Calculations on orthorhombic La3RhSe2 (lanthanum rhodium selenide) [Immm] (spin-orbit: if heavy) with anisotropic Eliashberg theory in r2SCAN yield a r2SCAN superconducting critical temperature from the anisotropic Eliashberg equations with any spin–orbit coupling (SOC) correction applied of 0.9 K.

Calculations on Li5B6C6 [P-31m] (spin-orbit: if heavy) with anisotropic Eliashberg theory in r2SCAN yield a r2SCAN superconducting critical temperature from the anisotropic Eliashberg equations with any spin–orbit coupling (SOC) correction applied of 61.6 K.